DFT results

## Nb8Mn (I4/mmm)
r²SCAN results
energy above hull: 26 meV/atom
cohesive energy: 6.06 eV/atom
states at Fermi level: 1.14 per eV per atom
unenhanced Sommerfeld coefficient: 24.12 mJ/(mol K²)
density: 8.40 g/cm³

## RhSiSe₃Cl (C2/m, monoclinic)
PET-MAD, harmonic, at constant volume, on a structure that the potential relaxed and DFT didn't results
harmonic heat capacity at 298 K by a learned potential: 135.6 J/(mol K)

## Ta₄W₃Pd (Pmmm, orthorhombic)
r²SCAN results
energy above hull: 63 meV/atom
cohesive energy: 7.59 eV/atom
states at Fermi level: 0.76 per eV per atom
unenhanced Sommerfeld coefficient: 14.24 mJ/(mol K²)
density: 17.14 g/cm³
formation energy with spin-orbit coupling: -0.108 eV/atom

## CrPt₅Sb (P4/mmm, tetragonal)
r²SCAN results
energy above hull: 0.0 meV/atom
cohesive energy: 5.25 eV/atom
states at Fermi level: 0.79 per eV per atom
unenhanced Sommerfeld coefficient: 13.09 mJ/(mol K²)
density: 16.25 g/cm³
formation energy with spin-orbit coupling: -0.303 eV/atom

## Nb₆VFe (I4/mmm, tetragonal)
r²SCAN results
energy above hull: 78 meV/atom
cohesive energy: 5.94 eV/atom
states at Fermi level: 0.87 per eV per atom
unenhanced Sommerfeld coefficient: 16.48 mJ/(mol K²)
density: 8.29 g/cm³

## Ni₂CuGa₃ (P-3m1, trigonal)
PBEsol+DMFT results
electronic heat capacity coefficient γ: 4.692 mJ/(mol K²)

## Np3(SH)S5 (Cmc21)
r²SCAN results
energy above hull: 88 meV/atom
cohesive energy: 4.94 eV/atom
states at Fermi level: 0.40 per eV per atom
unenhanced Sommerfeld coefficient: 9.5 mJ/(mol K²)
density: 6.49 g/cm³
formation energy with spin-orbit coupling: -1.601 eV/atom

## LaTh₃As₄ (Cmmm, orthorhombic)
r2SCAN+rVV10 results
energy above hull: 3 meV/atom
cohesive energy: 6.11 eV/atom
states at Fermi level: 0.51 per eV per atom
unenhanced Sommerfeld coefficient: 9.68 mJ/(mol K²)
density: 8.59 g/cm³
formation energy with spin-orbit coupling: -1.672 eV/atom

## NdPtGa (Pnma, orthorhombic)
r²SCAN results
remark: 4f levels left out
energy above hull: 0.0 meV/atom
states at Fermi level: 0.54 per eV per atom
unenhanced Sommerfeld coefficient: 3.78 mJ/(mol K²)
density: 10.92 g/cm³
formation energy with spin-orbit coupling: -1.115 eV/atom

## HfRu2Cu (P4/mmm)
PBEsol+DMFT results
electronic heat capacity coefficient γ: 14.780 mJ/(mol K²)

## Hf₆C (P-31m, trigonal)
r2SCAN, harmonic, at constant volume results
harmonic heat capacity at 298 K by r2SCAN: 160.3 J/(mol K)

## Sc₄Pt₅ (P6₃/mcm, hexagonal)
r²SCAN results
energy above hull: 91 meV/atom
cohesive energy: 6.14 eV/atom
states at Fermi level: 0.45 per eV per atom
unenhanced Sommerfeld coefficient: 9.63 mJ/(mol K²)
density: 12.18 g/cm³
formation energy with spin-orbit coupling: -1.154 eV/atom

## ScZrPtZn (Pmmm)
r²SCAN results
energy above hull: 71 meV/atom
cohesive energy: 4.99 eV/atom
states at Fermi level: 0.55 per eV per atom
unenhanced Sommerfeld coefficient: 5.20 mJ/(mol K²)
density: 9.02 g/cm³
formation energy with spin-orbit coupling: -0.763 eV/atom

## Nb₂MoVS₈ (Pmm2, orthorhombic)
PBEsol+DMFT results
electronic heat capacity coefficient γ: 31.34 mJ/(mol K²)

## Sc₃Ni₂Ag (P4/mmm, tetragonal)
PBEsol+DMFT results
electronic heat capacity coefficient γ: 10.962 mJ/(mol K²)

## Ca₂LaTaO₆ (Pc, monoclinic)
r²SCAN results
isochoric heat capacity (50 K): 36 J/(mol K)
isochoric heat capacity (100 K): 91 J/(mol K)
isochoric heat capacity (200 K): 166 J/(mol K)
isochoric heat capacity (298 K): 201 J/(mol K)
isochoric heat capacity (600 K): 235 J/(mol K)
isochoric heat capacity (1000 K): 244 J/(mol K)

## ZrNi6Ga (P4/mmm)
r²SCAN results
energy above hull: 8 meV/atom
cohesive energy: 4.91 eV/atom
states at Fermi level: 0.53 per eV per atom
unenhanced Sommerfeld coefficient: 10.00 mJ/(mol K²)
density: 8.93 g/cm³

## LaPd6Au6 (Immm)
r²SCAN results
energy above hull: 38 meV/atom
cohesive energy: 4.11 eV/atom
states at Fermi level: 0.44 per eV per atom
unenhanced Sommerfeld coefficient: 13.5 mJ/(mol K²)
density: 14.02 g/cm³
formation energy with spin-orbit coupling: -0.336 eV/atom

## VW (Cmmm, orthorhombic)
PBEsol+DMFT results
electronic heat capacity coefficient γ: 5.122 mJ/(mol K²)

## Ti₄GeC₂S (P-6m2, hexagonal), with the lattice vectors of Hf₄GeC₂S
PBEsol+DMFT results
electronic heat capacity coefficient γ: 12.408 mJ/(mol K²)

## KAuS (Cmcm, orthorhombic)
PBEsol results
lowest optical phonon at the zone centre (negative if imaginary): 40.46 cm⁻¹
mean linear thermal expansion coefficient at 300 K: 38.47 10⁻⁶/K
mean Grüneisen parameter at 300 K: 1.190
heat capacity at constant pressure at 300 K: 73.68 J/(mol K)
entropy at 298.15 K: 131.13 J/(mol K)

## Sc2CoAs (Amm2), +2.4% biaxial strain in the (010) plane, other dimensions held
PBEsol+DMFT results
electronic heat capacity coefficient γ: 7.804 mJ/(mol K²)

## Ti4Ga2CO (P-3m1)
r²SCAN results
energy above hull: 62 meV/atom
cohesive energy: 5.57 eV/atom
states at Fermi level: 0.39 per eV per atom
unenhanced Sommerfeld coefficient: 7.28 mJ/(mol K²)
density: 5.64 g/cm³

## TaNi₄Ir (F-43m, cubic)
r²SCAN results
energy above hull: 13 meV/atom
cohesive energy: 5.93 eV/atom
states at Fermi level: 0.62 per eV per atom
unenhanced Sommerfeld coefficient: 8.76 mJ/(mol K²)
density: 14.07 g/cm³
formation energy with spin-orbit coupling: -0.323 eV/atom